Computed values

Within LDA, orthorhombic SeO2 (space group #41) is found to have a cell volume V of 151.8 Å³ and a number of formula units Z of 4.
Within r²SCAN, orthorhombic zirconium gallium nitride (Zr4GaN2) (space group #63) is found to have a cell volume V (Z = 4) of 438.2 Å³ and a volume per atom of 15.65 Å³.
orthorhombic cadmium mercury telluride (CdHg2Te3) (space group #44) was studied in PET-OMat-S (machine-learned potential), where its cell volume V equals 441.9 Å³ and its number of formula units Z equals 2.
Ruddlesden–Popper K2NiF4 was studied in HSE, where its cell volume V (14 atoms) equals 213.5 Å³.
Within MACE-MPA-0 (machine-learned potential), orthorhombic SnBi3 intermetallic (space group #25) (remark: doubtful: it relaxed to a cell whose proportions differ from the given one's by over 8%) is found to have a cell volume V of 136.2 Å³, a number of atoms in the cell of 4 and a volume per atom of 34.05 Å³.
orthorhombic PtNiGeSi (space group #26) was studied in GGA-PBE, where its cell volume V (8 atoms) equals 116.7 Å³.
Within r²SCAN, monoclinic chromium gallium silicide (Cr2Ga3Si) (space group #12) is found to have a cell volume V (Z = 16) of 1475 Å³.
Within HSE, tetragonal Sb4BNAs4 (space group #82) is found to have a cell volume V of 442.4 Å³, a number of atoms in the cell of 20 and a volume per atom of 22.12 Å³.
Within r2SCAN+U, tetragonal Ge2WO6 (space group #136) is found to have a cell volume V (18 atoms) of 182.0 Å³.
orthorhombic Mg5FeSiO8 (space group #71) was studied in HSE, where its cell volume V (Z = 2) equals 291.0 Å³.
rhombohedral barium cobalt iron oxide (Ba4Co2Fe2O11) (space group #166) was studied in r²SCAN, where its cell volume V (hexagonal axes) equals 811.1 Å³, its number of atoms in the cell equals 57 and its volume per atom equals 14.23 Å³.
Within SOGGA11, orthorhombic ordered Hg0.75Zn0.25Te (space group #38) is found to have a cell volume V of 585.8 Å³, a number of atoms in the cell of 16 and a volume per atom of 36.61 Å³.
Within r²SCAN, rhombohedral scandium chromium telluride (ScCrTe6) (space group #148) is found to have a cell volume V (hexagonal axes) of 778.6 Å³ and a number of atoms in the cell of 24.
Within GGA-PBEsol, triclinic Sn3GeS8 (space group #1) is found to have a cell volume V of 319.7 Å³ and a number of formula units Z of 1.
cubic europium zinc nitride (Eu3ZnN) (space group #221) was studied in r²SCAN, where its cell volume V (Z = 1) equals 125.5 Å³.
Within GGA-PBEsol, Ba6CdAu (space group I4/mmm) is found to have a cell volume V (16 atoms) of 722.0 Å³.